B-Ta2O5 [C2/c], interstitial P | r2SCAN with HSE06 band edges (remark: further charges may be stable) | ε(3+/5+) − Ev: 2.98 eV | Ec − ε(3+/5+): 1.71 eV | ε(-/3+) − Ev: 3.94 eV | Ec − ε(-/3+): 0.75 eV | ε(3-/-) − Ev: 4.55 eV | Ec − ε(3-/-): 0.14 eV
AlInGaBAs4 [Pm], at 6 GPa | vdW-DF-C09 | theoretical VBM–CBM gap: 0.40 eV
Ga2AlAsSe3 [Cm] | r2SCAN+rVV10 shifted to the HSE06 gap | refractive index in the long-wavelength limit: 2.68 | high-frequency dielectric constant: 7.17 | real part of the complex refractive index at 589 nm: 2.90 | optical birefringence (λ → ∞): 0.034 | Δn at 589 nm: 0.085 | lowest photon energy with direct absorption coefficient α_dir ≥ 1 μm⁻¹: 2.31 eV
CdMgS (93.75% Cd)/InGaP (75% In), (110) orientation, at the in-plane lattice constant of Cd0.9375Mg0.0625S | HSE06 + SOC (remark: this method failed a lab check: barrier for electrons) | CBO (In0.75Ga0.25P − Cd0.9375Mg0.0625S): 0.183 eV
orthorhombic Fr2LiBr3 [Cmcm] | DFT-r2SCAN | r2SCAN band gap before spin-orbit correction: 4.79 eV
trigonal Sr3Mn2Cu2Sb4 [P-3m1] | r2SCAN+rVV10 | energy above the hull (EAH): 1 meV per atom | cohesive energy Ec: 3.68 eV per atom | mass density: 5.61 g/cm^3 | ΔEf with SOC: -0.752 eV per atom
L10 PtMn, +1% biaxial strain in the (100) plane | DFT-PBEsol | lattice constant c: 3.734 angstrom | mass density: 14.72 g/cm^3 | average nearest-neighbor distance ⟨dNN⟩: 2.695 angstrom | smallest first-neighbour distance of manganese: 2.695 angstrom | maximum distance from Mn to its first-shell neighbors: 2.769 angstrom | lattice strain perpendicular to the (100) planes: -0.522 %; vs observed: unstrained PtMn (L1_0, P4/mmm): a = 2.83, c = 3.665 Å (primitive tetragonal cell)
Ti2V2Ni [I4/mmm] | DFT-r2SCAN | formation energy per atom: -0.17 eV per atom
rhombohedral Ag3VSeS3 [R3m] | r2SCAN and r2SCAN+rVV10 (remark: signs depend on the cell's orientation) | lattice-mediated part of the Pockels coefficient r33: -0.01 pm/V | lattice-mediated part of the Pockels coefficient r13: 0.03 pm/V | lattice-mediated part of the Pockels coefficient r22: -0.02 pm/V | lattice-mediated part of the Pockels coefficient r51: -0.24 pm/V
rhombohedral Ba2PdGaAl6 [R-3m] | DFT-r2SCAN | unsigned quadrupole coupling constant (QCC) of Pd: 5.15 MHz | highest zero-field quadrupole resonance frequency of the Pd nuclei: 1.53 MHz | Ga-site Vzz: -1.07 ×10²¹ V/m² | η of the EFG at Ga: 0.06 | unsigned quadrupole coupling constant (QCC) of Ga: 4.44 MHz | highest zero-field quadrupole resonance frequency of the Ga nuclei: 2.22 MHz
hexagonal CaIn2P2 [P63/mmc], Ge on the P site, in the growth that favours it most | r2SCAN with HSE06 band edges | energy of defect formation with the Fermi level at the gap centre: -0.03 eV
hexagonal CaYIn [P63/mmc] | DFT-r2SCAN | avg. Bader charge (Ca): 1.23 e | avg. Bader charge (Y): 1.34 e | avg. Bader charge (In): -2.56 e
rhombohedral MgGeF6 [R-3] | DFT-r2SCAN | energy above the hull (EAH): 0.0 meV per atom | cohesive energy Ec: 4.50 eV per atom | mass density: 3.68 g/cm^3
Ge3Ir2Te3 [R-3] | DFT-r2SCAN | shear modulus G: 70 GPa | modulus of elasticity: 172 GPa
monoclinic LiPbNdIrO6 [P21] | DFT-r2SCAN | mass density: 8.72 g/cm^3 | decomposition energy ΔEd (compound minus competing phases): 18 meV per atom
orthorhombic RuPt3 [Pmmm] | DFT-r2SCAN | D(E) averaged from about 0.2 eV below to about 0.2 eV above EF: 1.273 states/eV per atom | G_VRH: 114.1 GPa | Hill-averaged Young's modulus: 302.6 GPa | ν_VRH: 0.326 | polycrystalline P-wave velocity: 4.800 km s⁻¹ | aggregate shear-wave velocity VS: 2.440 km s⁻¹